With r2SCAN+rVV10, we obtain for TlPdPaS3 [Cmcm] an average Bader charge of Tl of 0.62 e, an average Bader charge of Pd of -0.01 e, an average Bader charge of Pa of 2.24 e and an average Bader charge of S of -0.95 e.

Calculations on an atomically thin sheet of cobalt(II) selenide (CoSe) with r2SCAN+rVV10 yield an E_vac − EF of 4.52 eV.

With r²SCAN, we obtain for YRu₂SiP [I4mm] an incompressibility of 172 GPa.

Calculations on Cu3Au-type ZnPt₃ with r²SCAN yield a lowest q = 0 optical phonon frequency ν_opt (minus sign if imaginary) of 107.2 cm-1.

Calculations on La₂Al₃Si [Pmm2] with r²SCAN yield a ρλ along the worst axis of 32.1 ×10⁻¹⁶ Ω m².

With r²SCAN, we obtain for Fr2AsCl5 [I4mm] a lowest q = 0 optical phonon frequency ν_opt (minus sign if imaginary) of 29.68 cm-1, an average high-frequency dielectric constant of 2.776 and a directionally averaged long-wavelength refractive index of 1.666.

With GGA-PBEsol, we obtain for ordered NbCoSi₀.₅Ge₀.₅ [Pmc2₁] (superlattice period 4 + 4) an electronic DOS in a window of about ±0.4 eV centered on the Fermi energy of 0.576 states/eV per atom.

Calculations on Al2BAs3 [I-4m2] (-1.5% biaxial strain in the (001) plane) with SCAN+rVV10 yield an average volume per atom of 19.2 Å³ per atom.

With HSE06 + SOC, we obtain for mobile holes (h⁺) in La₆WO₁₂ [R3̄] (remark: The holes are so heavy that they may hop rather than move in bands, which the calculation assumes) a S (300 K, doping 1e+18 cm⁻³) of 784 μV K⁻¹, a S (300 K, doping 1e+19 cm⁻³) of 585 μV K⁻¹, a S (300 K, doping 1e+20 cm⁻³) of 387 μV K⁻¹ and a S (300 K, doping 1e+21 cm⁻³) of 191 μV K⁻¹.

Calculations on A-site-ordered BaNdMn₂O₆ with r2SCAN+U yield a free-carrier plasma energy without interband screening of 3.53 eV, a solar absorptivity of the opaque material of 69 %, a visible light transmission (VLT) through a 10 nm film of 78 %, a bandwidth of hyperbolic dispersion of 0.00 eV and an absorptive part ε2 of the interband dielectric function averaged from 800 to 2500 nm of 2.8.

With LDA, we obtain for Rh3P3I4Cl2 [Cm] an incompressibility of 41 GPa.

With r2SCAN+rVV10, we obtain for Zn2PI [I-42d] a distance to the convex hull of 0.0 meV/atom, a cohesive energy per atom of 2.52 eV/atom, a density of 4.75 g/cm^3 and an E_form (SOC) of -0.420 eV/atom.

Calculations on a configurationally random alloy of GdAlₓSc₁₋ₓO₃ (x = 0.25) [Pnma] with HSE06 yield a computed VBM–CBM gap of 6.25 eV.

With r2SCAN + SOC, we obtain for KTl₂Rh₃F₁₂ [R3̄m] a magnitude of the valence-band spin splitting of 0.00 meV, a spin-splitting parameter α of the valence band of 0.00 eV Å, a magnitude of the conduction-band spin splitting of 0.00 meV and a conduction-band spin-splitting coefficient α of 0.00 eV Å.

Calculations on electrons in ScSe2 [C2/m] with HSE06 + SOC yield a peak thermoelectric power factor per relaxation time at 300 K of 6.8 ×10¹⁰ W/(m K² s), a peak thermoelectric power factor per relaxation time at 600 K of 20 ×10¹⁰ W/(m K² s) and a peak thermoelectric power factor per relaxation time at 900 K of 34 ×10¹⁰ W/(m K² s).

With r2SCAN with the coupling to phonons, we obtain for Sc₂Co₃Ge₅ [Cmc2₁] a r2SCAN Sommerfeld coefficient of 15.85 mJ/(mol K²).

With r²SCAN, we obtain for ScZr₂N₃ [P3̄m1] an orbital-resolved DOS at EF for Sc 3d (eV⁻¹ per Sc atom) of 0.30, an orbital-resolved DOS at EF for Zr 4d (eV⁻¹ per Zr atom) of 0.48 and an orbital-resolved DOS at EF for N 2p (eV⁻¹ per N atom) of 0.085.

With r2SCAN+rVV10, we obtain for Fr3BAsP [Cc] a B–P nearest-neighbor distance of 1.76 Å, a B–As nearest-neighbor distance of 1.88 Å and a Fr–B nearest-neighbor distance of 3.46 Å.

With r²SCAN, we obtain for beta-tantalum [P4̄2₁m] a heat of formation of -0.01 eV/atom.

Calculations on VNiPd2As2 [Pmc21] with r²SCAN yield a magnetization M of 0.00 Bohr magnetons per atom.

Calculations on orthorhombic lithium superoxide (evaluated at temperature T = 300 K) with r²SCAN yield a median mean free path of heat carriers of 8.2 nm, a median group velocity of heat-carrying phonons of 3.6 km/s and a median lifetime of heat-carrying phonons of 2.0 ps.

With r²SCAN, we obtain for HfW2C2 [Immm] a lowest q = 0 optical phonon frequency ν_opt (minus sign if imaginary) of 122.0 cm-1.

With r²SCAN, we obtain for Mg5Pd6P [Cmmm] a Pd–P nearest-neighbor distance of 2.56 Å and a Mg–Pd nearest-neighbor distance of 2.64 Å.

With r2SCAN + SOC, we obtain for electron transport in Ag₂GeTeS₂ [Imm2] (remark: The undoped crystal's own electrons and holes change the coefficient by 10 μV/K or more up to 10¹⁸ per cm³ at 600 K and up to 10¹⁹ at 900 K, and the second set's often at heavier doping and lower temperature too. Those values hang on the gap, and on giving electrons and holes the same relaxation time. r2SCAN usually makes a gap too narrow. HSE06 gives these bands a gap of 0.97 eV) a peak thermoelectric power factor per relaxation time at 300 K of 11 ×10¹⁰ W/(m K² s), a peak thermoelectric power factor per relaxation time at 600 K of 30 ×10¹⁰ W/(m K² s) and a peak thermoelectric power factor per relaxation time at 900 K of 47 ×10¹⁰ W/(m K² s).

With HSE06, we obtain for Zn(H₂SO₄)₂(HSO₄)₂ [P2₁/c] a computed VBM–CBM gap of 7.75 eV.

Calculations on WMo₂VSe₈ [Pmm2] with GGA-PBEsol yield an electronic DOS in a window of about ±0.4 eV centered on the Fermi energy of 0.374 states/eV per atom.

Calculations on electron transport in ErAgSi [P6̄2m] with r2SCAN + SOC (remark: The undoped crystal's own electrons and holes change the coefficient by 10 μV/K or more up to 10²⁰ per cm³ at 300 K, up to 10²¹ at 600 K and up to 10²¹ at 900 K, and the second set's often at heavier doping and lower temperature too. Those values hang on the overlap, and on giving electrons and holes the same relaxation time. r2SCAN can close a real gap. In the DFT code and without spin-orbit coupling, HSE06 gives these bands no gap) yield a S (900 K, doping 1e+18 cm⁻³) of -7 μV K⁻¹, a S (900 K, doping 1e+19 cm⁻³) of -7 μV K⁻¹, a S (900 K, doping 1e+20 cm⁻³) of -12 μV K⁻¹ and a S (900 K, doping 1e+21 cm⁻³) of -34 μV K⁻¹.

With GGA-PBEsol, we obtain for NbCu₂ [P6/mmm] (remark: doubtful) an electronic DOS in a window of about ±0.4 eV centered on the Fermi energy of 0.311 states/eV per atom.

Calculations on Tm₂GeTe₄ [P1] with r2SCAN+rVV10 (remark: 4f moments left out) yield a magnetization M of 0.00 Bohr magnetons per atom.

Calculations on Ni₂CuSn [P6₃/mmc] with HSE06 yield a computed VBM–CBM gap of 0.00 eV.

With r2SCAN+rVV10 shifted to the HSE06 gap, we obtain for LiSrPuCl₆ [P3̄1c] a n(E ⊥ c) at 589 nm of 1.69 and a nc(589 nm) of 1.67.

Calculations on CrTiF₅ [C2/m] with r2SCAN+U yield a heat of formation of -3.25 eV/atom.